Q: What does HSE give for NaO (Cmce)?
A: The unit-cell volume is 208.0 Å³ and the number of atoms in the cell is 16.

Q: What does PBE+D3(BJ) give for TaTi2S4Se2 (P-3m1)?
A: The unit-cell volume is 171.6 Å³, the number of atoms in the cell is 9 and the volume per atom is 19.07 Å³.

Q: What does MACE-MPA-0+D3(BJ) (machine-learned potential) give for Sr2HfGeO6 (Fm-3m)?
A: The unit-cell volume (Z = 4) is 495.3 Å³ and the volume per atom is 12.38 Å³.

Q: What does r²SCAN give for TlGe2I5 (I4/mcm)?
A: The unit-cell volume (Z = 4) is 1211 Å³.

Q: What does r²SCAN+rVV10 give for Cs6Au2Br3Cl (C2/m)?
A: The unit-cell volume is 1094 Å³ and the number of formula units Z is 2.

Task: estimate the HSE result for SiC (C2/m).
Answer: unit-cell volume 171.5 Å³, number of atoms in the cell 16 and volume per atom 10.72 Å³

Q: What does AM05 give for Sn5GeSi4 (Imm2)?
A: The unit-cell volume is 549.2 Å³ and the number of atoms in the cell is 20.

Task: estimate the r²SCAN result for PdAu3In2 (C2/m).
Answer: unit-cell volume 452.4 Å³ and number of formula units Z 4

Q: What does r²SCAN+rVV10 give for NiHfF8 (C2/m)?
A: The unit-cell volume is 239.2 Å³ and the number of atoms in the cell is 20.

Task: estimate the mBEEF result for Hf3Ga2 (P4/mbm).
Answer: unit-cell volume 187.6 Å³ and number of atoms in the cell 10

Task: estimate the r²SCAN result for WCrIr6 (P-6m2).
Answer: unit-cell volume (Z = 1) 113.0 Å³ and volume per atom 14.13 Å³

Q: What does r²SCAN give for HoIrGe (Pnma)?
A: The unit-cell volume is 220.3 Å³ and the number of formula units Z is 4.

Q: What does r²SCAN give for Ba5CAs2 (I4_1/a)?
A: The unit-cell volume (Z = 8) is 3000 Å³.

Q: What does HSE give for ScCo2Mg (Cmcm)?
A: The unit-cell volume is 224.2 Å³ and the number of formula units Z is 4.

Task: estimate the r²SCAN result for BaSiF6 (Fm-3m).
Answer: unit-cell volume 628.6 Å³ and number of formula units Z 4

Task: estimate the r²SCAN result for Pd6AuAl (I4_1/amd).
Answer: unit-cell volume 481.0 Å³ and number of formula units Z 4